HSE06 gives LaTaPO in P4/nmm (remark: without LO-TO splitting) a top optical phonon of 463 cm⁻¹.